DFT-HSE06 run on rhombohedral YOF finished: lattice thermal conductivity along the a axis at 300 K from the Boltzmann transport equation with HSE06 = 7.04 W m⁻¹ K⁻¹, lattice thermal conductivity along the b axis at 300 K from the Boltzmann transport equation with HSE06 = 7.04 W m⁻¹ K⁻¹, component of the lattice thermal conductivity tensor along c at 300 K (DFT-HSE06, BTE) = 4.61 W m⁻¹ K⁻¹, phonon mean-free-path at a normalised accumulated thermal conductivity of 0.5 at 300 K (Peierls–Boltzmann equation, HSE06) = 16.7 nm, orientation-averaged phonon thermal conductivity at 300 K excluding phonon-isotope scattering (BTE with the HSE06 hybrid functional) = 6.23 W m⁻¹ K⁻¹, relative contribution of four-phonon processes to the scattering of heat-carrying modes at 300 K, from the Boltzmann transport equation with HSE06 = 7.0 %
DFT-HSE06 run on orthorhombic YAlN2 (Pmc21) finished: lattice thermal conductivity along the a axis at 300 K from the Boltzmann transport equation with HSE06 = 31.34 W m⁻¹ K⁻¹, lattice thermal conductivity along the b axis at 300 K from the Boltzmann transport equation with HSE06 = 12.24 W m⁻¹ K⁻¹, component of the lattice thermal conductivity tensor along c at 300 K (DFT-HSE06, BTE) = 22.60 W m⁻¹ K⁻¹, phonon mean-free-path at a normalised accumulated thermal conductivity of 0.5 at 300 K (Peierls–Boltzmann equation, HSE06) = 74.0 nm, orientation-averaged phonon thermal conductivity at 300 K excluding phonon-isotope scattering (BTE with the HSE06 hybrid functional) = 22.07 W m⁻¹ K⁻¹, relative contribution of four-phonon processes to the scattering of heat-carrying modes at 300 K, from the Boltzmann transport equation with HSE06 = 4.0 %
DFT-HSE06 run on triclinic WMoO4 (P-1) (remark: without scattering by spins) finished: lattice thermal conductivity along the a axis at 300 K from the Boltzmann transport equation with HSE06 = 30.40 W m⁻¹ K⁻¹, lattice thermal conductivity along the b axis at 300 K from the Boltzmann transport equation with HSE06 = 30.77 W m⁻¹ K⁻¹, component of the lattice thermal conductivity tensor along c at 300 K (DFT-HSE06, BTE) = 41.32 W m⁻¹ K⁻¹, orientation-averaged phonon thermal conductivity at 300 K excluding phonon-isotope scattering (BTE with the HSE06 hybrid functional) = 34.45 W m⁻¹ K⁻¹, phonon thermal conductivity in the direction of highest conductivity at 300 K from HSE06 Boltzmann transport calculations = 41.52 W m⁻¹ K⁻¹
DFT-HSE06 run on tetragonal CuGa2AsSe2 (I-4m2) finished: lattice thermal conductivity along the a axis at 300 K from the Boltzmann transport equation with HSE06 = 9.78 W m⁻¹ K⁻¹, lattice thermal conductivity along the b axis at 300 K from the Boltzmann transport equation with HSE06 = 9.78 W m⁻¹ K⁻¹, component of the lattice thermal conductivity tensor along c at 300 K (DFT-HSE06, BTE) = 6.28 W m⁻¹ K⁻¹, phonon mean-free-path at a normalised accumulated thermal conductivity of 0.5 at 300 K (Peierls–Boltzmann equation, HSE06) = 123.9 nm, orientation-averaged phonon thermal conductivity at 300 K excluding phonon-isotope scattering (BTE with the HSE06 hybrid functional) = 8.73 W m⁻¹ K⁻¹, HSE06 four-phonon scattering fraction for heat-carrying modes at 300 K = 14 %
DFT-HSE06 run on orthorhombic La2InTe (Cmcm) (remark: without scattering by electrons; metallic, and in good metals electrons carry most of the heat; the lattice part leaves out scattering by electrons, so may be too high) finished: lattice thermal conductivity along the a axis at 300 K from the Boltzmann transport equation with HSE06 = 8.34 W m⁻¹ K⁻¹, lattice thermal conductivity along the b axis at 300 K from the Boltzmann transport equation with HSE06 = 2.95 W m⁻¹ K⁻¹, component of the lattice thermal conductivity tensor along c at 300 K (DFT-HSE06, BTE) = 8.86 W m⁻¹ K⁻¹, orientation-averaged phonon thermal conductivity at 300 K excluding phonon-isotope scattering (BTE with the HSE06 hybrid functional) = 6.77 W m⁻¹ K⁻¹, phonon thermal conductivity in the direction of highest conductivity at 300 K from HSE06 Boltzmann transport calculations = 8.86 W m⁻¹ K⁻¹